compound & symmetry & method & remark & result \\
\hline
CaF$_{4}$Pd & I4/mcm, No. 140 & r²SCAN + SOC & The undoped crystal's own electrons and holes change the coefficient by 10 μV/K or more up to 10¹⁹ per cm³ at 900 K, and the second set's often at heavier doping and lower temperature too. Those values, of which some even have their sign reversed, hang on the gap, and on giving electrons and holes the same relaxation time. r2SCAN usually makes a gap too narrow. HSE06 gives these bands a gap of 3.42 eV; The holes are so heavy that they may hop rather than move in bands, which the calculation assumes & thermopower S (undoped, T = 900 K) -792 μV K⁻¹ \\
rock-salt gallium nitride & Fm-3m, No. 225 & r²SCAN + SOC & The undoped crystal's own electrons and holes change the coefficient by 10 μV/K or more up to 10¹⁸ per cm³ at 900 K, and the second set's often at heavier doping and lower temperature too. Those values hang on the gap, and on giving electrons and holes the same relaxation time. r2SCAN usually makes a gap too narrow. HSE06 gives these bands a gap of 1.90 eV & thermopower S (undoped, T = 900 K) -221 μV K⁻¹ \\
As$_{2}$Cs$_{2}$Pd & Cmcm, No. 63 & r²SCAN + SOC & The undoped crystal's own electrons and holes change the coefficient by 10 μV/K or more up to 10¹⁹ per cm³ at 900 K, and the second set's often at heavier doping and lower temperature too. Those values hang on the gap, and on giving electrons and holes the same relaxation time. r2SCAN usually makes a gap too narrow. HSE06 gives these bands a gap of 1.40 eV & thermopower S (undoped, T = 600 K) -237 μV K⁻¹; thermopower S (undoped, T = 900 K) -200 μV K⁻¹ \\
Cu2GeTe3 & Imm2 & r²SCAN + SOC & The undoped crystal's own electrons and holes change the coefficient by 10 μV/K or more up to 10²¹ per cm³ at 300 K, up to 10²¹ at 600 K and up to 10²¹ at 900 K, and the second set's often at heavier doping and lower temperature too. Those values, of which some even have their sign reversed, hang on the overlap, and on giving electrons and holes the same relaxation time. r2SCAN can close a real gap & thermopower S (undoped, T = 300 K) -1 μV K⁻¹; thermopower S (undoped, T = 600 K) -1 μV K⁻¹; thermopower S (undoped, T = 900 K) 1 μV K⁻¹ \\
CuKSe$_{3}$Zr & Cmcm, No. 63 & r²SCAN + SOC & The undoped crystal's own electrons and holes change the coefficient by 10 μV/K or more up to 10¹⁹ per cm³ at 600 K and up to 10¹⁹ at 900 K, and the second set's often at heavier doping and lower temperature too. Those values hang on the gap, and on giving electrons and holes the same relaxation time. r2SCAN usually makes a gap too narrow. HSE06 gives these bands a gap of 0.96 eV & c-axis Seebeck coefficient α$_{c}$ (undoped, T = 300 K) 814 μV K⁻¹; c-axis Seebeck coefficient α$_{c}$ (undoped, T = 600 K) 492 μV K⁻¹; c-axis Seebeck coefficient α$_{c}$ (undoped, T = 900 K) 376 μV K⁻¹ \\
B$_{2}$NiW$_{2}$ & Immm, No. 71 & r²SCAN + SOC & The undoped crystal's own electrons and holes change the coefficient by 10 μV/K or more up to 10²¹ per cm³ at 300 K, up to 10²¹ at 600 K and up to 10²¹ at 900 K, and the second set's often at heavier doping and lower temperature too. Those values hang on the overlap, and on giving electrons and holes the same relaxation time. r2SCAN can close a real gap. HSE06 gives these bands no gap & thermopower S (undoped, T = 300 K) 3 μV K⁻¹; thermopower S (undoped, T = 600 K) 14 μV K⁻¹; thermopower S (undoped, T = 900 K) 15 μV K⁻¹ \\
Ag$_{3}$F$_{3}$O$_{3}$Se & R3, No. 146 & HSE06 + SOC & - & intrinsic Seebeck coefficient along the a axis at 600 K -640 μV K⁻¹; intrinsic Seebeck coefficient along the a axis at 900 K -451 μV K⁻¹; c-axis Seebeck coefficient α$_{c}$ (undoped, T = 600 K) -789 μV K⁻¹; c-axis Seebeck coefficient α$_{c}$ (undoped, T = 900 K) -534 μV K⁻¹ \\
ordered Hg$_{0.5}$Zn$_{0.5}$Se & Pna2$_{1}$, No. 33 & r²SCAN + SOC & The undoped crystal's own electrons and holes change the coefficient by 10 μV/K or more up to 10¹⁸ per cm³ at 600 K and up to 10¹⁹ at 900 K, and the second set's often at heavier doping and lower temperature too. Those values, of which some even have their sign reversed, hang on the gap, and on giving electrons and holes the same relaxation time. r2SCAN usually makes a gap too narrow. HSE06 gives these bands a gap of 0.97 eV & thermopower S (undoped, T = 300 K) -656 μV K⁻¹; thermopower S (undoped, T = 600 K) -333 μV K⁻¹; thermopower S (undoped, T = 900 K) -224 μV K⁻¹ \\
PtAs$_{2}$ (platinum diarsenide) & Pa-3, No. 205 & r²SCAN + SOC & The undoped crystal's own electrons and holes change the coefficient by 10 μV/K or more up to 10¹⁹ per cm³ at 600 K and up to 10¹⁹ at 900 K, and the second set's often at heavier doping and lower temperature too. Those values hang on the gap, and on giving electrons and holes the same relaxation time. r2SCAN usually makes a gap too narrow. HSE06 gives these bands a gap of 0.64 eV & thermopower S (undoped, T = 300 K) -71 μV K⁻¹; thermopower S (undoped, T = 600 K) -16 μV K⁻¹; thermopower S (undoped, T = 900 K) 1 μV K⁻¹ \\
AgO$_{6}$TaTe & P-31c, No. 163 & r²SCAN + SOC & The undoped crystal's own electrons and holes change the coefficient by 10 μV/K or more up to 10¹⁹ per cm³ at 900 K, and the second set's often at heavier doping and lower temperature too. Those values, of which some even have their sign reversed, hang on the gap, and on giving electrons and holes the same relaxation time. r2SCAN usually makes a gap too narrow. HSE06 gives these bands a gap of 2.26 eV & thermopower S (undoped, T = 600 K) -659 μV K⁻¹; thermopower S (undoped, T = 900 K) -496 μV K⁻¹ \\
Ruddlesden–Popper Cl$_{2}$Cs$_{2}$I$_{2}$Sn & - & r²SCAN + SOC & - & intrinsic Seebeck coefficient along the a axis at 900 K 48 μV K⁻¹; c-axis Seebeck coefficient α$_{c}$ (undoped, T = 900 K) -938 μV K⁻¹ \\
PdSnS3 & C2/m & HSE06 + SOC & - & undoped thermopower at 900 K with ∇T along the direction of best electrical conduction -719 μV K⁻¹; Seebeck coefficient S of the undoped material at 900 K along the axis of second-highest conductivity -635 μV K⁻¹; 900 K undoped thermopower along the axis of third-highest σ 230 μV K⁻¹ \\